DFT results

cubic Cu₃TaSe₄(110) on top of tetragonal CsAgO(110) by r2SCAN+rVV10 with HSE06 band edges -> valence band offset E_v(Cu₃TaSe₄) − E_v(CsAgO) 0.557 eV, conduction band offset E_c(Cu₃TaSe₄) − E_c(CsAgO) 0.218 eV
orthorhombic Cs₂Se₃(110) on top of tetragonal CuInSe₂(101) by r2SCAN+rVV10 with HSE06 band edges -> valence band offset E_v(Cs₂Se₃) − E_v(CuInSe₂) -0.125 eV, conduction band offset E_c(Cs₂Se₃) − E_c(CuInSe₂) 0.772 eV
rhombohedral KTbS₂(101̄4) on top of orthorhombic CsPbBr₃(010) by r2SCAN+rVV10 with HSE06 band edges (remark: 4f levels left out) -> valence band offset E_v(KTbS₂) − E_v(CsPbBr₃) -0.395 eV, conduction band offset E_c(KTbS₂) − E_c(CsPbBr₃) 1.08 eV
Pca21 Bi2MoO6(100) on P63mc ZnO(11-20), fit 2 by r2SCAN+rVV10 with HSE06 band edges -> valence band offset E_v(Bi₂MoO₆) − E_v(ZnO) -0.178 eV, conduction band offset E_c(Bi₂MoO₆) − E_c(ZnO) 0.346 eV
Immm CsS(101) on R3m GeTe(11-20) by r2SCAN+rVV10 with HSE06 band edges -> valence band offset E_v(CsS) − E_v(GeTe) -2.02 eV
cubic SiC₂N₄(111) on top of trigonal GaPO₄(0001) by r2SCAN+rVV10 with HSE06 band edges -> valence band offset E_v(SiC₂N₄) − E_v(GaPO₄) 1.88 eV, conduction band offset E_c(SiC₂N₄) − E_c(GaPO₄) 0.73 eV
Pnna BiNbO4(010) on P63mc ZnO(11-20) by r2SCAN+rVV10 with HSE06 band edges -> valence band offset E_v(BiNbO₄) − E_v(ZnO) -0.588 eV, conduction band offset E_c(BiNbO₄) − E_c(ZnO) 1.03 eV
tetragonal ZnSnAs₂(110) on top of tetragonal InGaAs₂(112) [zincblende (110)], coincidence cell 2 by r2SCAN+rVV10 with dielectric-dependent hybrid r2SCAN band edges (remark: not checked against measurements) -> valence band offset E_v(ZnSnAs₂) − E_v(InGaAs₂) 0.03 eV, conduction band offset E_c(ZnSnAs₂) − E_c(InGaAs₂) 0.07 eV
SiO₂(001) [P4₁2₁2] on top of InSe(0001) [P6̄m2] by r2SCAN+rVV10 with HSE06 band edges -> valence band offset E_v(SiO₂) − E_v(InSe) -3.20 eV, conduction band offset E_c(SiO₂) − E_c(InSe) 3.26 eV
orthorhombic Bi₂SiO₅(100) on top of tetragonal ZnGeP₂(100) by r2SCAN+rVV10 with HSE06 band edges -> valence band offset E_v(Bi₂SiO₅) − E_v(ZnGeP₂) -2.86 eV, conduction band offset E_c(Bi₂SiO₅) − E_c(ZnGeP₂) -0.989 eV
monoclinic ScAl₃N₄(010) [wurtzite (11-20)] on top of rhombohedral MgTiO₃(011̄2) by r2SCAN+rVV10 with HSE06 band edges -> valence band offset E_v(ScAl₃N₄) − E_v(MgTiO₃) 1.49 eV, conduction band offset E_c(ScAl₃N₄) − E_c(MgTiO₃) 1.26 eV
rhombohedral MoS₂(0001) on top of rhombohedral KDyS₂(0001) by r2SCAN+rVV10 with HSE06 band edges (remark: 4f levels left out) -> valence band offset E_v(MoS₂) − E_v(KDyS₂) -0.587 eV, conduction band offset E_c(MoS₂) − E_c(KDyS₂) -2.34 eV
B1 MgO(100) on top of cubic antiperovskite Sr₃BiN(110) by r2SCAN+rVV10 with HSE06 band edges -> valence band offset E_v(MgO) − E_v(Sr₃BiN) -4.50 eV, conduction band offset E_c(MgO) − E_c(Sr₃BiN) 1.47 eV
monoclinic Cu₂SiS₃(010) on top of orthorhombic K₂Se₃(100) by r2SCAN+rVV10 with HSE06 band edges -> valence band offset E_v(Cu₂SiS₃) − E_v(K₂Se₃) 0.71 eV, conduction band offset E_c(Cu₂SiS₃) − E_c(K₂Se₃) 1.74 eV
Fm-3m CdO(100) on P42/mnm SnO2(100), fit 3 by r2SCAN+rVV10 with HSE06 band edges -> valence band offset E_v(CdO) − E_v(SnO₂) 1.49 eV, conduction band offset E_c(CdO) − E_c(SnO₂) -0.485 eV
P2/c Lu2WO6(001) on Ama2 Sr2GeSe4(010) by r2SCAN+rVV10 with HSE06 band edges -> valence band offset E_v(Lu₂WO₆) − E_v(Sr₂GeSe₄) -2.16 eV, conduction band offset E_c(Lu₂WO₆) − E_c(Sr₂GeSe₄) -0.0557 eV
hexagonal WS₂(0001) on top of rhombohedral B₆As(0001), coincidence cell 2 by r2SCAN+rVV10 with HSE06 band edges -> valence band offset E_v(WS₂) − E_v(B₆As) 2.15 eV, conduction band offset E_c(WS₂) − E_c(B₆As) 0.266 eV
orthorhombic Si₂CN₄(100) on top of cubic RuSi(110), coincidence cell 2 by r2SCAN+rVV10 with HSE06 band edges -> valence band offset E_v(Si₂CN₄) − E_v(RuSi) -2.20 eV, conduction band offset E_c(Si₂CN₄) − E_c(RuSi) 2.87 eV
trigonal MgI₂(0001) on top of hexagonal MoSe₂(0001) by r2SCAN+rVV10 with HSE06 band edges -> valence band offset E_v(MgI₂) − E_v(MoSe₂) -1.49 eV, conduction band offset E_c(MgI₂) − E_c(MoSe₂) 1.25 eV
orthorhombic LaAsTe(001) on top of wurtzite-stannite Cu₂HgSiS₄(010) by r2SCAN+rVV10 with HSE06 band edges -> valence band offset E_v(LaAsTe) − E_v(Cu₂HgSiS₄) 0.931 eV, conduction band offset E_c(LaAsTe) − E_c(Cu₂HgSiS₄) -0.254 eV